Computed values

FrWF6 (C2/c) by r2SCAN+U shifted to the HSE06 gap -> theoretical energy difference ΔE (absorption onset minus band gap) 3.90 eV, photon energy hν at the 10 per micron onset of direct absorption 6.35 eV, linear absorption coefficient (direct transitions, 589 nm) 0.00 per μm, photovoltaic efficiency limit of a 0.5 μm film from direct optical transitions 0.7 %
Mg$_3$Nb$_2$O$_8$ (C2/m), absolute temperature 600 K by r²SCAN -> phonon frequency below which 50% of the heat is carried for a grain size of 100 nm 93 1/cm, phonon frequency below which 90% of the heat is carried for a grain size of 100 nm 293 1/cm
Sr$_8$PbZn$_{15}$O$_{24}$ (Pmm2) by HSE06 -> ΔE$_f$ -1.8 eV per atom
SrLa$_2$Mg$_3$Sb$_2$O$_{12}$ (P1) by r2SCANh -> ΔE$_f$ -2.8 eV per atom
AsP$_3$ (Cm), absolute temperature 300 K by r2SCAN+rVV10 -> 3rd-order/2nd-order force ratio in percent for thermal displacements with classical statistics 15, percentage contribution of four-phonon processes to the scattering of heat-carrying phonons 11, coherence contribution to lattice thermal conductivity in percent 0.00
HgSnAs$_2$ (P-4m2) by r2SCAN+rVV10 -> B$_0$ 57 GPa
CuBe$_2$GaSe$_4$ (I-42m), (110)-oriented surface, top layer CuGaSe$_2$, then Be$_2$Se$_2$ and, on the other side, top layer Be$_2$Se$_2$, then CuGaSe$_2$ by r²SCAN -> averaged surface energy E$_{surf}$ 0.48 J/m^2, occupied surface-state energy referenced to the valence band top 0.15 eV, average isotropic surface stress (positive = tensile) 0.4 N/m
ThTa$_2$O$_7$ (C2/m) by r²SCAN -> highest polar LO phonon frequency 828 1/cm
Ca2Au5Sn (I4mm) by r²SCAN -> reflectance at a wavelength of 450 nm 70 %, reflectance at a wavelength of 550 nm 72 %, reflectance at a wavelength of 633 nm 71 %, reflectance at a wavelength of 650 nm 70 %
SrMgCoF$_6$ (P-31c) by r2SCAN+U -> mass-specific isochoric heat capacity at 298 K 0.674 J g⁻¹ K⁻¹
zirconium disulfide (P6$_3$mc), Cl on the S site, lattice site 2a (0 0 0.12), growth environment most favourable for its incorporation by r2SCAN+rVV10 with HSE06 band edges -> formation energy (charge +1, Fermi level at VBM) -1.23 eV, formation energy (charge 0, Fermi level at VBM) 0.50 eV
Fm-3m TaC(100) on P-3m1 AgScSe2(10-10) by r2SCAN+rVV10 (remark: this method failed a lab check: work of separation) -> work of separation W$_{sep}$ 0.96 J/m^2
Cs$_2$N$_2$Br (C2/m) by r2SCAN+rVV10 shifted to the HSE06 gap -> photon energy hν at the 10 per micron onset of direct absorption 1.54 eV, photovoltaic efficiency limit of a 0.5 μm film from direct optical transitions 21.2 %
Ti$_2$AlC (0001) (P6$_3$/mmc)/GaP (110) (F-43m) stack by r2SCAN+rVV10 (remark: this method failed a lab check: work of separation) -> work of separation W$_{sep}$ 3.44 J/m^2
Ba$_2$BiMnTe$_5$ (Cmc2$_1$) by r2SCAN+rVV10 -> net magnetization 0.15 T, spin polarization at the Fermi level 100 %
MgLa$_2$Y (I-4m2), neutral La monovacancy (site 1 of 2), supercell of 36 atoms by HSE06 -> density of states N(E) averaged over approximately E$_F$ ± 0.4 eV 1.199 states/eV per atom